Calculated properties

Hf4SnAsN2 (P-6m2, No. 187) was studied in r2SCAN, where its number of electrons in occupied 5d states per Hf atom equals 2.8, its barycentre of the filled part of the Hf 5d band referenced to the Fermi energy equals -3.54 eV, its number of electrons in occupied 5s states per Sn atom equals 1.4, its barycentre of the filled part of the Sn 5s band referenced to the Fermi energy equals -8.20 eV, its number of electrons in occupied 5p states per Sn atom equals 2.8 and its barycentre of the filled part of the Sn 5p band referenced to the Fermi energy equals -3.67 eV.